Calculations on the (100) surface of monoclinic Y₄Fe₃B₆ in #12 (Fe termination above 2 B) with DFT-r2SCAN yield a work function of 3.60 eV. Calculations on the (101̄0) surface of trigonal Mo₂CoNi₂Si₄ in #164 (13.0-Å-thick slab) with HSEsol yield a work function of 4.80 eV. With HISS, we obtain for the (110) surface of cubic MgScRhPd in #216 (6.7-Å-thick slab) a work function of 3.99 eV. Calculations on the (010) surface of orthorhombic Y₃Ge₇ in #65 (Y termination above Ge) with DFT-r2SCAN yield a work function of 2.38 eV. With DFT-r2SCAN, we obtain for the (001) surface of monoclinic NbMn₂P₁₂ in #15 (P termination above Mn) a work function of 4.82 eV. Calculations on the (0001) surface of Ti₅Al₂C₃ MAX phase (Ti termination above C) with DFT-r2SCAN yield a work function of 4.72 eV. With DFT-r2SCAN, we obtain for the (110) surface of CrMn2GeC in I4/mcm (ending in Mn2Ge2 over Mn) a work function of 4.20 eV. With r2SCAN+rVV10, we obtain for the (103) surface of tetragonal Cu₃GeTe₄ in #121 a work function of 5.06 eV. With DFT-r2SCAN, we obtain for the (100) surface of η-carbide-type Ti₄Ir₂O (4 Ti termination above Ti) a work function of 3.72 eV. With DFT-r2SCAN, we obtain for the (201) surface of tetragonal Mn₄CoAu in #131 a work function of 3.91 eV. With DFT-r2SCAN, we obtain for the (011) surface of HfZr2FeCu2Al3 in Amm2 (ending in Al over ZrFeAl, Al, Cu and Hf) a work function of 4.28 eV. Calculations on the (112̄0) surface of rhombohedral RuNi₂Cu in #160 (6.4-Å-thick slab) with DFT-PBEsol yield a work function of 4.64 eV. Calculations on the (112̄0) surface of hexagonal IrB₃ in #187 (4.4-Å-thick slab) with SG4 yield a work function of 5.25 eV. With DFT-r2SCAN, we obtain for the (10-11) surface of Sc3Ti5N8 in R-3m (ending in half a plane of Sc2Ti2 over 4 N) a work function of 3.71 eV. With DFT (LDA), we obtain for the (110) surface of cubic MgZrIrAl in #216 (6.8-Å-thick slab) a work function of 3.93 eV. Calculations on the (112̄0) surface of hexagonal Y₂SnC in #194 (9.0-Å-thick slab) with DFT (LDA) yield a work function of 3.23 eV. Calculations on the (001) surface of tetragonal Ca₁₀Bi₄O₃ in #139 (CaBi termination above O) with r2SCAN+rVV10 yield a work function of 2.50 eV. Calculations on the (110) surface of orthorhombic Ti₂ZnB₂ in #65 (B termination above Ti) with DFT-r2SCAN yield a work function of 4.46 eV. Calculations on the (001) surface of orthorhombic WMn₂B₄ in #71 (Mn termination above B) with DFT-r2SCAN yield a work function of 3.49 eV. Calculations on the (103) surface of tetragonal Ta₃PdCu in #107 (a half layer of Ta termination above Cu) with DFT-r2SCAN yield a work function of 4.21 eV. Calculations on the (111) surface of cubic V₂MoFe in #225 (a half layer of Fe termination above V) with DFT-r2SCAN yield a work function of 4.05 eV. With DFT-PBEsol, we obtain for the (210) surface of orthorhombic TaFeGe in #62 (spin polarization neglected) a work function of 4.66 eV. With DFT-r2SCAN, we obtain for the (210) surface of alpha-Zr₅Si₄ a work function of 3.75 eV. With DFT-r2SCAN, we obtain for the (001) surface of monoclinic NiPtSi₂ in #11 (spin polarization neglected) a work function of 4.79 eV. Calculations on the (001) surface of monoclinic La₃Ru₂Cu₄ in #12 (8.0-Å-thick slab) with TASK yield a work function of 2.86 eV. With DFT-HSE06, we obtain for the (100) surface of orthorhombic HfNbTi₂O₈ in #65 (9.9-Å-thick slab) a work function of 4.54 eV. With DFT-r2SCAN, we obtain for the (101̄0) surface of hexagonal Zr₆FeZn₂ in #189 (Zr termination above Zn) a work function of 3.73 eV. Calculations on the (001) surface of orthorhombic Cu₃Ga in #59 with DFT-r2SCAN yield a work function of 4.60 eV. Calculations on the (11-21) surface of YbAuIn in P-62m (ending in AuIn over Yb) with DFT-r2SCAN yield a work function of 3.95 eV. Calculations on the (110) surface of cubic Laves phase SrPd₂ (Pd termination above SrPd) with DFT-r2SCAN yield a work function of 3.76 eV.